DFT results

RuP₂(101) [Pnnm] contacted by PtSn(101̄1) [P6₃/mmc] by r2SCAN+rVV10 with HSE06 band edges (remark: this method failed a lab check: a barrier's change between two metals on one substrate) -> Schottky barrier height for electrons 0.577 eV, Schottky barrier height for holes 0.469 eV
InAlP₂(001) with a ZrVSi overlayer by r2SCAN with HSE06 band edges (remark: this method failed its lab check) -> Schottky barrier height for electrons 0.93 eV, Schottky barrier height for holes 1.30 eV
ZnPtF₆(123̄2) [R3̄] contacted by C(0001) [P6₃/mmc] by r2SCAN+rVV10 with HSE06 band edges (remark: this method failed a lab check: a barrier's change between two metals on one substrate) -> Schottky barrier height for electrons 0.61 eV, Schottky barrier height for holes 3.66 eV
AlInAs₂(100) [P4̄m2] [zincblende (110)] contacted by Rh(111) [Fm3̄m], fit 4 by r2SCAN+rVV10 with HSE06 band edges (remark: this method failed a lab check: a barrier's change between two metals on one substrate) -> Schottky barrier height for electrons 0.328 eV, Schottky barrier height for holes 1.07 eV
AlGa₃N₄(010) [Cm] [wurtzite (11-20)] contacted by RuAl(100) [Pm3̄m] by r2SCAN+rVV10 with HSE06 band edges (remark: this method failed a lab check: a barrier's change between two metals on one substrate) -> Schottky barrier height for electrons 1.55 eV, Schottky barrier height for holes 2.18 eV
AlGaN₂(0001̄) with an ErAu overlayer by r2SCAN with HSE06 band edges (remark: this method failed its lab check; 4f levels left out) -> Schottky barrier height for electrons 1.26 eV, Schottky barrier height for holes 2.92 eV
Au(001) coating on SiO₂(001) (α-cristobalite structure) by r2SCAN+rVV10 with HSE06 band edges -> Schottky barrier height for electrons 3.72 eV [experiment: Au on SiO2 (amorphous): Schottky barrier for electrons 4.2 eV (film, metal-SiO2-Si(100) tunnel diodes, oxide 2-4 nm, mean value, C-V curves)]
La₂SiO₅(100) [P2₁/c] contacted by Bi(011̄2) [R3̄m] by r2SCAN+rVV10 with HSE06 band edges (remark: this method failed a lab check: a barrier's change between two metals on one substrate) -> Schottky barrier height for electrons 3.17 eV, Schottky barrier height for holes 3.07 eV
Cs₂SnCl₆(111) [Fm3̄m] contacted by Er(0001) [P6₃/mmc] by r2SCAN+rVV10 with HSE06 band edges (remark: this method failed a lab check: a barrier's change between two metals on one substrate; 4f levels left out) -> Schottky barrier height for electrons -0.416 eV, Schottky barrier height for holes 4.34 eV
Ru(0001) coating on ZrO₂(210) (polar orthorhombic hafnia structure) by r2SCAN+rVV10 with HSE06 band edges -> Schottky barrier height for electrons 2.35 eV
I4/mmm Pt2Si(112) on P21/c LaVO4(010) by r2SCAN+rVV10 with HSE06 band edges (remark: this method failed a lab check: a barrier's change between two metals on one substrate) -> Schottky barrier height for electrons 1.33 eV, Schottky barrier height for holes 3.78 eV
Pm-3m ErMg(100) on Cmce BaSiN2(010) by r2SCAN+rVV10 with HSE06 band edges (remark: this method failed a lab check: a barrier's change between two metals on one substrate; 4f levels left out) -> Schottky barrier height for electrons 1.43 eV, Schottky barrier height for holes 2.71 eV
PdSn on SiGe(001) by r2SCAN with HSE06 band edges (remark: this method failed its lab check) -> Schottky barrier height for electrons 0.76 eV, Schottky barrier height for holes 0.28 eV
InGaP₂(001) with a Nb₃Pb overlayer by r2SCAN with HSE06 band edges (remark: this method failed its lab check) -> Schottky barrier height for electrons 0.88 eV, Schottky barrier height for holes 0.86 eV
PdZn on c-BN(110) by r2SCAN with HSE06 band edges (remark: this method failed its lab check) -> Schottky barrier height for electrons 2.40 eV, Schottky barrier height for holes 3.38 eV
GaAs(001) with an α-FeSi₂ overlayer by r2SCAN with HSE06 band edges (remark: this method failed a lab check: a barrier's change between two contacts on one III–V crystal; this method failed a lab check: a barrier's change between two nitrides or other such compounds on Si or Ge) -> Schottky barrier height for electrons 0.84 eV, Schottky barrier height for holes 0.38 eV
Im-3m Fe(111) on Fd-3m C(111), fit 4 by r2SCAN+rVV10 with HSE06 band edges (remark: this method failed a lab check: a barrier's change between two metals on one substrate) -> Schottky barrier height for electrons 4.10 eV, Schottky barrier height for holes 1.20 eV [experiment: Fe on C (diamond): Schottky barrier for holes 0.54 eV ((001) face, hydrogen-terminated surface, I-V)]
Pd(001) coating on CaCO₃(101̄4) (calcite structure) by r2SCAN+rVV10 with HSE06 band edges -> Schottky barrier height for electrons 4.15 eV
Nb₂O₅(100) [C2/c] contacted by MoO₂(101) [P4₂/mnm] by r2SCAN+rVV10 with HSE06 band edges (remark: this method failed a lab check: a barrier's change between two metals on one substrate) -> Schottky barrier height for electrons 0.69 eV, Schottky barrier height for holes 3.42 eV
Ca on Ga2AsP(001) by r2SCAN with HSE06 band edges (remark: this method failed a lab check: a barrier's change between two contacts on one III–V crystal; this method failed a lab check: a barrier's change between two nitrides or other such compounds on Si or Ge) -> Schottky barrier height for electrons 0.66 eV, Schottky barrier height for holes 1.15 eV
Si(001) with a RuGa overlayer by r2SCAN with HSE06 band edges (remark: this method failed its lab check) -> Schottky barrier height for electrons 0.57 eV, Schottky barrier height for holes 0.55 eV
YOF(0001) [R3̄m] contacted by Ti(0001) [P6₃/mmc] by r2SCAN+rVV10 with HSE06 band edges (remark: this method failed a lab check: a barrier's change between two metals on one substrate) -> Schottky barrier height for electrons 1.72 eV, Schottky barrier height for holes 4.94 eV
AlGaN₂(101̄0) with an YPb₃ overlayer by r2SCAN with HSE06 band edges (remark: this method failed its lab check) -> Schottky barrier height for electrons 1.99 eV, Schottky barrier height for holes 2.20 eV
R-3m Bi3Se4(0001) on Fm-3m CaF2(111), fit 2 by r2SCAN+rVV10 with HSE06 band edges (remark: this method failed a lab check: a barrier's change between two metals on one substrate) -> Schottky barrier height for electrons 4.45 eV, Schottky barrier height for holes 5.05 eV